DFT results

Na2Ag2Br5 (Ima2)
functional: HSE06
calculated band gap: 0.00 eV

ordered Mo0.5W0.5V4 (P-1)
functional: r²SCAN
calculated band gap: 0.00 eV

KFe(NO3)(PO4) (P-1)
functional: HSE06
calculated band gap: 3.95 eV

Ca3La2Ir3O14 (C2/m)
functional: HSE06
calculated band gap: 0.00 eV

lead molybdate (I41/amd)
functional: HSE06
calculated band gap: 4.17 eV

CH7Ga3O (P-1), (010) biaxial strain, ε = -2.4%
functional: HSE06+D3(BJ)
calculated band gap: 3.64 eV

AsTeO4Br (P21)
functional: r2SCAN+rVV10
calculated band gap: 2.41 eV

C14H8ClCrHgNO3 (P21)
functional: HSE06
calculated band gap: 3.29 eV

MnSbS2 (P2/c)
functional: HSE06
calculated band gap: 0.00 eV

Sc2Al3BN6 (R3), (0001) biaxial strain, ε = +2%
functional: PBEsol
calculated band gap: 2.85 eV

LaCuF6 (R-3m)
functional: HSE06
calculated band gap: 3.23 eV

Ba(SeH)I (C2/m)
functional: r2SCAN+rVV10
calculated band gap: 3.62 eV

YRuCu (Imma), (001) biaxial strain, ε = -1%
functional: N12
calculated band gap: 0.00 eV

CsCdIrBr6 (P312)
functional: HSE06
calculated band gap: 3.42 eV

SrPdSn (P-62m)
functional: r2SCAN+SOC
calculated band gap: 0.00 eV

LaEuNi2O6 (P4/mmm)
functional: PBEsol
calculated band gap: 0.00 eV